Calculated properties

Task: estimate the r2SCAN+rVV10 result for Ba3Bi2Te2S4 (R-3m).
Answer: unit cell volume (hexagonal axes, Z = 3) 1066 Å³

Q: What does PBEsol give for HfNbTi3C5 (I4mm)?
A: The cell volume V is 212.9 Å³ and the number of atoms in the cell is 20.

Task: estimate the BEEF-vdW result for Rb2CaZnF6 (Fm-3m).
Answer: conventional cell volume 679.1 Å³ and number of formula units Z 4

Task: estimate the optB88-vdW result for LaNiSn (P4/nmm).
Answer: unit cell volume (6 atoms) 139.2 Å³

Task: estimate the r2SCAN result for Li2Ba2Mg2Al2GeSiN8 (C2).
Answer: volume of the conventional unit cell (72 atoms) 908.6 Å³

Q: What does r2SCAN give for Ti7Ge (P-6m2)?
A: The conventional cell volume (72 atoms) is 1194 Å³.

Q: What does r2SCAN+D3(BJ) give for SiO2 (P6222)?
A: The volume of the conventional unit cell is 122.2 Å³ and the number of atoms in the cell is 9.

Q: What does r2SCAN give for CuAlSSe (R3m)?
A: The unit cell volume (hexagonal axes, Z = 3) is 242.0 Å³.